r2SCAN meta-GGA predicts that InAlF₄ (space group P4/mmm) has a cell volume of 83.76 Å³ and a number of formula units Z of 1.
DFT-LDA predicts that CuAl₃ (space group Pm3̄m) has a cell volume of 57.46 Å³, a number of formula units Z of 1 and a volume per atom of 14.36 Å³.
MACE-MPA-0 (machine-learned potential) gives Sr₂HfSnO₆ (space group P4/mmm) a cell volume of 140.0 Å³, a number of formula units Z of 1 and a volume per atom of 14.00 Å³.
r2SCAN meta-GGA predicts that K3YCl6 (space group R-3) has a cell volume (hexagonal axes) of 965.4 Å³ and a number of atoms in the cell of 30.
rVV10 gives Pb₅STe₄ (space group R3m) (remark: doubtful: it relaxed to a cell whose proportions differ from the given one's by over 8%) a cell volume (hexagonal axes) of 1302 Å³ and a number of formula units Z of 3.
DFT (PBEsol) predicts that HfTi2Cu3 (space group P-3m1) has a cell volume (6 atoms) of 89.35 Å³ and a volume per atom of 14.89 Å³.
GFN1-xTB (tight binding) gives SiGe (space group P2₁) a cell volume of 739.3 Å³ and a number of formula units Z of 16.
HSE06 hybrid DFT gives Lu4Te5S (space group Pm) a cell volume of 325.7 Å³ and a number of formula units Z of 1.
r2SCAN meta-GGA gives W₃Re₂B₄C₃ (space group P3m1) a cell volume of 117.1 Å³ and a number of atoms in the cell of 12.
r2SCAN meta-GGA predicts that Pt₂Ni₃ (space group Pm) has a cell volume (Z = 2) of 127.8 Å³.
N12 predicts that SrCaSc₂P₂O₂ (space group Pm) has a cell volume (8 atoms) of 174.2 Å³.
DFT (PBEsol) predicts that Al2CO (space group I-42d) has a cell volume (16 atoms) of 179.5 Å³.
r²SCAN+D3(BJ)-ATM gives Cs2SrMg2S4 (space group C2/m) a cell volume of 527.7 Å³ and a number of atoms in the cell of 18.
r²SCAN+U predicts that KNpPuBr₆ (space group P3̄1c) has a cell volume (18 atoms) of 709.7 Å³ and a volume per atom of 39.43 Å³.
r²SCAN+rVV10 predicts that HfNiBi (space group F-43m) has a cell volume of 237.0 Å³ and a number of atoms in the cell of 12.
PBE+D3(BJ) predicts that γ-indium monoselenide (space group R3m) has a cell volume (hexagonal axes, Z = 6) of 351.9 Å³.
r²SCAN+rVV10 gives GaNb₄S₈ (space group F4̄3m) a cell volume of 996.3 Å³, a number of formula units Z of 4 and a volume per atom of 19.16 Å³.
DFT (PBE) predicts that Ba₃Ti₂SnO₉ (space group Cmmm) has a cell volume of 407.2 Å³ and a number of atoms in the cell of 30.
r2SCAN meta-GGA predicts that Zr4Pd2BiSb5 (space group I-42m) has a cell volume (24 atoms) of 549.0 Å³.
DFT (PBE) predicts that Ag₂InGaS₄ (space group I4̄) has a cell volume of 379.0 Å³ and a number of formula units Z of 2.
PET-OMat-S (machine-learned potential) predicts that In3Al2P3As2 (space group R3m) has a cell volume (hexagonal axes) of 757.1 Å³ and a number of formula units Z of 3.
r2SCAN meta-GGA gives Zr₂CuGa₂ (space group P4/mbm) a cell volume of 175.9 Å³ and a number of formula units Z of 2.
PET-MAD-S 1.6 (machine-learned potential) gives ordered PbS₀.₅Se₀.₅ (space group P4/mmm) a cell volume (4 atoms) of 112.7 Å³.
r2SCAN meta-GGA predicts that Sc2Hf6N9 (space group P-31m) has a cell volume of 206.7 Å³ and a number of atoms in the cell of 17.